DFT results

Mn2Cu3AgF12 (Cmmm) was studied in r²SCAN (remark: another spin order may be lower), where its net magnetic moment equals 5.99 μB/formula unit. BiTeO3I (Pmn21) was studied in HSE, where its net magnetic moment equals 0.00 μB/formula unit. Within LDA, rutile VO2 is found to have a net magnetic moment of 0.83 μB/formula unit. InCsSb4 (Pnma) was studied in r²SCAN, where its net magnetic moment equals 0.00 μB/formula unit. Nd3NaSiS7 (P63) was studied in r²SCAN (remark: 4f moments left out), where its net magnetic moment equals 0.00 μB/formula unit. Within r²SCAN, FeCu2Co2Pt4 (Cm) (remark: another spin order may be lower) is found to have a net magnetic moment of 8.49 μB/formula unit. LaRuSi3 (I4mm) was studied in rev-vdW-DF2, where its net magnetic moment equals 0.00 μB/formula unit. Al35SbAs36 (P-3m1) was studied in r²SCAN, where its net magnetic moment equals 0.00 μB/formula unit. HgMg3S4 (P-43m) was studied in r²SCAN, where its net magnetic moment equals 0.00 μB/formula unit. InKP2 (P21) was studied in r2SCAN+rVV10, where its net magnetic moment equals 0.00 μB/formula unit. RhAsS (P213) was studied in r2SCAN+rVV10, where its net magnetic moment equals 0.00 μB/formula unit. Ru2CuRbO6 (Cmcm) was studied in r2SCAN+rVV10, where its net magnetic moment equals 0.19 μB/formula unit. Mn2Ti2Sb2O11 (C2/m) was studied in PBE+U (remark: another spin order may be lower), where its net magnetic moment equals 6.00 μB/formula unit. Within r2SCAN+rVV10, Sc8SnSb5 (I-4) is found to have a net magnetic moment of 4.97 μB/formula unit. Within r²SCAN, Pd3CoFe4 (Im-3m) is found to have a net magnetic moment of 15.81 μB/formula unit. Heusler FeCo2Ge was studied in revPBE+D3, where its net magnetic moment equals 5.6 μB/formula unit. Within GGA-PBEsol, Co7LiCu4 (Pmm2) (remark: another spin order may be lower) is found to have a net magnetic moment of 10.61 μB/formula unit. TlSn2Br5 (I4/mcm) was studied in r2SCAN+rVV10, where its net magnetic moment equals 0.00 μB/formula unit. Within r2SCAN+U, CrPdCl6 (C2) is found to have a net magnetic moment of 0.00 μB/formula unit. Within HSE06+D3, AlScNiS4 (Pnma) is found to have a net magnetic moment of 0.00 μB/formula unit. Within PBEsol+SOC, Al5IrFe4 (P4/mmm) (remark: another spin order may be lower) is found to have a net magnetic moment of 2.56 μB/formula unit. Within r²SCAN, PdSbTe (P213) is found to have a net magnetic moment of 0.00 μB/formula unit. Within r2SCAN+rVV10, Np3PbK3S8 (R-3m) is found to have a net magnetic moment of 10.00 μB/formula unit. Bi2O2Se (Pnma) was studied in r2SCAN+D4, where its net magnetic moment equals 0.00 μB/formula unit.